Calculated properties

crystal; symmetry; case; method; remark; result
orthorhombic MgSiN2; Pna21; Fe on Mg's site; r2SCAN with HSE06 band edges; -; "(+1/0) level relative to the valence band maximum 2.08 eV; (+1/0) level's depth below the conduction band minimum 3.46 eV; (0/-1) level relative to the valence band maximum 4.32 eV; (0/-1) level's depth below the conduction band minimum 1.22 eV"
a-Al42.86O42.86N14.29; -; native N interstitial, avg. over sites; DFT-HSE06; "this method failed its lab check in oxides; a learned potential made the glass"; "(-2/-3) level relative to the valence band maximum 2.71 eV; (-2/-3) level's depth below the conduction band minimum 1.86 eV; (+1/-1) level relative to the valence band maximum 1.99 eV; (+1/-1) level's depth below the conduction band minimum 2.58 eV; (0/-2) level relative to the valence band maximum 2.82 eV; (0/-2) level's depth below the conduction band minimum 1.75 eV"
tetragonal Al2BiS4; P4/nnc; interstitial H; DFT-HSE06; further charges may be stable; "(+1/-1) level relative to the valence band maximum 2.28 eV; (+1/-1) level's depth below the conduction band minimum 1.10 eV"
trigonal Hf2N2S; P-3m1; substitutional Al on the Hf site; r2SCAN with HSE06 band edges; -; "(0/-1) level relative to the valence band maximum 0.01 eV; (0/-1) level's depth below the conduction band minimum 1.75 eV"
monoclinic ZnGaInO4; P2/m; W-Zn pair (W_In–Zn_Ga), ordered arrangement of the alloy atoms; DFT-r2SCAN; -; "(+2/+1) level relative to the valence band maximum 1.56 eV; (+1/0) level relative to the valence band maximum 2.08 eV"
hexagonal La2O3; P-3m1; N-Zr pair (N_O–Zr_La); PBE0; "the host may rearrange around N_O–Zr_La(+5); N_O–Zr_La(+5) may not be converged"; (+5/+3) level relative to the valence band maximum 1.98 eV
CsTmZnTe3; Cmcm; Mg on Tm's site; r2SCAN+rVV10 with HSE06 band edges; "further charges may be stable; 4f levels left out"; "(0/-1) level relative to the valence band maximum 0.26 eV; (0/-1) level's depth below the conduction band minimum 1.83 eV"
θ-Al2O3; C2/m; C on O's site, site 4i at 0.5 0 0.76; r2SCAN with HSE06 band edges; further charges may be stable; "(0/-1) level relative to the valence band maximum 3.85 eV; (0/-1) level's depth below the conduction band minimum 2.71 eV; (-1/-2) level relative to the valence band maximum 5.91 eV; (-1/-2) level's depth below the conduction band minimum 0.66 eV"
aragonite-type PbCO3; -; native O interstitial; DFT-HSE06; -; "(+2/0) level relative to the valence band maximum 0.92 eV; (+2/0) level's depth below the conduction band minimum 3.70 eV; (0/-2) level relative to the valence band maximum 1.91 eV; (0/-2) level's depth below the conduction band minimum 2.72 eV"
Sr4Nb2O9; P63/m; La on Sr's site, site 2b at 0 0 0; r2SCAN with HSE06 band edges; further charges may be stable; "(+1/0) level relative to the valence band maximum 4.32 eV; (+1/0) level's depth below the conduction band minimum 1.10 eV"
β-SrNH; -; substitutional Si on the N site; DFT-HSE06; further charges may be stable; "(+3/+1) level relative to the valence band maximum 1.71 eV; (+3/+1) level's depth below the conduction band minimum 1.46 eV; (+1/-1) level relative to the valence band maximum 1.72 eV; (+1/-1) level's depth below the conduction band minimum 1.45 eV"
cubic ordered In0.25Al0.75Sb; P-43m; substitutional Sn on the In site; DFT-HSE06; -; "(+1/0) level relative to the valence band maximum 1.45 eV; (+1/0) level's depth below the conduction band minimum 0.06 eV"
HgCd2S3; Cmc21; Hg on Cd's site; DD-RSH-CAM; further charges may be stable; "(+2/0) level relative to the valence band maximum 0.21 eV; (+2/0) level's depth below the conduction band minimum 1.85 eV"
SiO2; Cc; N on O's site, site 4a at 0.44 0.44 0.02; DFT-HSE06; -; "(+1/0) level relative to the valence band maximum 1.20 eV; (+1/0) level's depth below the conduction band minimum 6.30 eV; (0/-1) level relative to the valence band maximum 3.75 eV; (0/-1) level's depth below the conduction band minimum 3.75 eV"
SrCaF4; R-3m; Li on Sr's site; r2SCAN with HSE06 band edges; further charges may be stable; "(0/-1) level relative to the valence band maximum 3.01 eV; (0/-1) level's depth below the conduction band minimum 6.03 eV"
sillimanite (Al2SiO5); Pnma; substitutional F on the O site, multiplicity 4, Wyckoff letter c, fractional position 0.0, 0.25, 0.52; DFT-HSE06; -; "(+1/-1) level relative to the valence band maximum 5.28 eV; (+1/-1) level's depth below the conduction band minimum 1.79 eV"
orthorhombic ZnCd2Se2S; Cmc21; substitutional N on the Se site; DFT-HSE06; further charges may be stable; "(0/-1) level relative to the valence band maximum 0.24 eV; (0/-1) level's depth below the conduction band minimum 1.78 eV"
orthorhombic BiAgCa2S4; Fmm2; substitutional Tb on the Ca site; DFT-HSE06; 4f levels left out; "(+1/0) level relative to the valence band maximum 1.31 eV; (+1/0) level's depth below the conduction band minimum 0.00 eV"
zircon-type HfSiO4; -; substitutional W on the Si site; DFT-HSE06; -; "(+2/+1) level relative to the valence band maximum 3.25 eV; (+2/+1) level's depth below the conduction band minimum 3.99 eV; (+1/0) level relative to the valence band maximum 4.69 eV; (+1/0) level's depth below the conduction band minimum 2.54 eV; (0/-1) level relative to the valence band maximum 5.28 eV; (0/-1) level's depth below the conduction band minimum 1.95 eV"
monoclinic SnCdAg2S4; Pc; missing Ag atom, Wyck. 2a, frac. coords. 0.26 0.33 0.75; DD-RSH-CAM; further charges may be stable; "(+1/-1) level relative to the valence band maximum 0.35 eV; (+1/-1) level's depth below the conduction band minimum 1.72 eV"
tetragonal SnMgCu2Te4; I-4; Mg-on-Sn antisite; r2SCAN+rVV10 with HSE06 band edges; further charges may be stable; "(-1/-2) level relative to the valence band maximum 0.19 eV; (-1/-2) level's depth below the conduction band minimum 0.52 eV"
orthorhombic HfO2; Pca21; Ta-H pair (Ta_Hf–H_i); DFT-HSE06; some electrons of Ta_Hf–H_i(-5) may be the host's own; "(-3/-5) level relative to the valence band maximum 5.59 eV; (-3/-5) level's depth below the conduction band minimum 0.50 eV"
rhombohedral ThNF; R-3m; substitutional Y on the Th site; r2SCAN with HSE06 band edges; -; (0/-1) level relative to the valence band maximum 0.04 eV
trigonal Pd3P2S8; P-3m1; missing Pd atom; DFT-HSE06; -; "(-1/-2) level relative to the valence band maximum 1.64 eV; (-1/-2) level's depth below the conduction band minimum 0.96 eV"